PBEsol+SOC run on Y2RuIrIn (space group Imm2) finished: phonon energy ħω below which 50% of the resistivity ρ(77 K) arises = 11 meV
r²SCAN run on TbNi4Si (space group Cmmm) finished: phonon energy ħω below which 50% of the resistivity ρ(77 K) arises = 17 meV
r²SCAN run on Pd3Te2 (space group R32) finished: phonon energy ħω below which 50% of the resistivity ρ(77 K) arises = 11 meV
r²SCAN run on Pd2In3 (space group P-3m1) finished: phonon energy ħω below which 50% of the resistivity ρ(77 K) arises = 11 meV